Computed values

Pb2(C2O4)Cl2 (C2/m)
functional: DFT-r2SCAN
nearest neighbours (C–O): 1.26 Å
nearest neighbours (Pb–O): 2.50 Å
nearest neighbours (Pb–Cl): 3.01 Å

ScPd5 (P-62m)
functional: DFT-r2SCAN
permittivity at 633 nm (ε1): -6.5
permittivity at 633 nm (ε2): 26

Nb36PtSi23 (Pmm2)
functional: DFT-r2SCAN
energy of formation: -0.7 eV per atom

Mg2As2O5 (P-1)
functional: r2SCAN + SOC
valence spin splitting: 0.00 meV
valence spin splitting coefficient α: 0.00 eV Å
conduction spin splitting: 0.00 meV
conduction spin splitting coefficient α: 0.00 eV Å

Au5Al3 (Cmmm)
functional: DFT-HSE06
energy of formation: -0.3 eV per atom

tricalcium tungstate (R-3), O(i)
functional: r2SCAN with HSE06 band edges
remark: further charges may be stable
emission width at 300 K (hole capture at charge -2): 0.66 eV

AlAs7 (P213)
functional: DFT-HSE06
calculated band gap: 0.7 eV

Cu2MnIn (Fm-3m), (1 1 1) face, half a plane of In termination above Cu
functional: DFT-r2SCAN
work function: 4.5 eV

Au9CuAg2 (Cmmm)
functional: DFT-HSE06
density of states within about 0.4 eV of the Fermi level: 0.227 states/eV per atom

FePtPdNi (Pmm2), -1.2% biaxial strain in the (100) plane
functional: EAM (force field)
volume: 13 Å³ per atom

Cu3Sn (Cmcm)
functional: DFT-r2SCAN
wavelength (dip in reflectance): 650 nm
reflectance (dip in reflectance): 50 %

CaPtInSn (C2/m)
functional: DFT-r2SCAN
mean interband ε2 from 800 to 2500 nm: 27